Computed values

Calculations on rock salt SrSe (Fm$\bar{3}$m) with rSCAN yield a unit-cell volume of 246.4 Å³, a number of formula units Z of 4 and a volume per atom of 30.80 Å³.